Calculations on Al₂Ga₃AsNP₃ (space group C222₁) with PBEsol yield an energy relative to the composition-weighted average of Ga₃Al₂N₂P₃ and Ga₃Al₂As₂P₃ in their I4̄m2 forms of -25.18 meV per atom.